Computed values

Q: What does MACE-MPA-0 (machine-learned potential) give for orthorhombic Al₂SSe₂ (space group Imm2)?
A: The conventional cell volume (Z = 2) is 247.4 Å³ and the volume per atom is 24.74 Å³.

Q: What does r2SCAN give for HfTi4N6 (space group C2/m)?
A: The volume of the conventional unit cell (Z = 2) is 232.1 Å³.

Q: What does RPBE give for rhombohedral ordered PbS₀.₆Se₀.₄ (space group R-3m)?
A: The volume of the conventional unit cell (hexagonal axes) is 871.5 Å³ and the number of atoms in the cell is 30.

Q: What does r2SCAN give for cubic Hf₃FeCo₂N (space group F-43m)?
A: The cell volume (Z = 16) is 1581 Å³.

Q: What does r2SCAN give for SrMg9Ga2 (space group I41/amd)?
A: The unit-cell volume (Z = 4) is 1118 Å³ and the volume per atom is 23.29 Å³.

Q: What does r2SCAN give for HfIr2Pd (space group P4/mmm)?
A: The cell volume V (4 atoms) is 61.72 Å³ and the volume per atom is 15.43 Å³.

Task: estimate the PET-OMAD-S+D3(BJ) (machine-learned potential) result for trigonal InGaAlSb₃ (space group P3m1).
Answer: volume of the conventional unit cell (Z = 1) 177.8 Å³

Q: What does r2SCAN give for FeVO3 (space group Pna21)?
A: The cell volume V is 419.6 Å³ and the number of atoms in the cell is 40.

Q: What does r2SCAN give for MnCo2B (space group Pnma)?
A: The unit cell volume (Z = 4) is 156.0 Å³.

Q: What does SG4 give for tetragonal AuTaF₆ (space group P4₂/mcm)?
A: The conventional cell volume is 245.8 Å³, the number of formula units Z is 2 and the volume per atom is 15.36 Å³.

Task: estimate the r2SCAN result for monoclinic PbCu₂O₂ (space group P2₁/c).
Answer: cell volume V (Z = 4) 299.8 Å³ and volume per atom 14.99 Å³

Task: estimate the HSE06 result for tetragonal SrMg₂Bi₂ (space group I4/mmm).
Answer: volume of the unit cell 310.2 Å³ and number of atoms in the cell 10

Q: What does r2SCAN give for cubic Y₆Pt₁₃Al₄ (space group Im-3m)?
A: The volume of the conventional unit cell (Z = 2) is 853.8 Å³ and the volume per atom is 18.56 Å³.

Q: What does r2SCAN give for trigonal Sr₅NbV₃O₁₅ (space group P3m1)?
A: The unit cell volume is 293.3 Å³ and the number of atoms in the cell is 24.

Q: What does r2SCAN+U give for triclinic Li₅Fe₃Ti₂O₁₀ (space group P1)?
A: The unit cell volume is 184.8 Å³ and the number of atoms in the cell is 20.

Q: What does r2SCAN give for L12 Ni3Ge (space group Pm-3m)?
A: The volume of the conventional unit cell (4 atoms) is 44.08 Å³.

Q: What does r2SCAN give for rhombohedral TlTaF₆ (space group R-3m)?
A: The volume of the unit cell (hexagonal axes, Z = 3) is 406.3 Å³.

Q: What does PBEsol give for trigonal ordered Ta₀.₅Nb₀.₅P (space group P3m1)?
A: The conventional cell volume (4 atoms) is 75.02 Å³ and the volume per atom is 18.76 Å³.

Task: estimate the PBE+D3(BJ) result for tsumoite (BiTe).
Answer: conventional cell volume (12 atoms) 401.6 Å³

Task: estimate the r2SCAN+rVV10 result for triclinic CuNbF₈ (space group P-1).
Answer: cell volume V 128.1 Å³ and number of atoms in the cell 10

Task: estimate the LDA result for trigonal TaNbN₂ (space group P3m1).
Answer: cell volume V 50.60 Å³ and number of formula units Z 1

Task: estimate the PBEsol result for tetragonal Zr₄PtGa (space group I422).
Answer: unit cell volume 235.6 Å³ and number of atoms in the cell 12

Task: estimate the r2SCAN result for rhombohedral Ba₂LaN₂ (space group R-3m).
Answer: cell volume (hexagonal axes, 15 atoms) 416.1 Å³

Q: What does PBEsol give for tetragonal U₂Ir₂In (space group P4/mbm)?
A: The volume of the unit cell is 199.7 Å³ and the number of formula units Z is 2.